Compound & Symmetry & Theory & Result \\
\hline
Al23B48Lu & R-3m, No. 166 & r²SCAN & cell volume V (hexagonal axes, 216 atoms) 1855 Å³ \\
InPt & R-3m, No. 166 & GGA-PBEsol & cell volume V (hexagonal axes) 104.6 Å³; number of atoms in the cell 6 \\